| compound | space group | method | 193 nm extinction ratio as a wire-grid polarizer [dB] | wire-grid polarizer transmittance at 193 nm [%] |
|---|---|---|---|---|
| Cu13Si2 | P-1 | Meep, on r2SCAN+rVV10 | 17.8 | 28 |
| In4Sb3As | P-43m | Meep, on r2SCAN+rVV10 | 10.1 | 28 |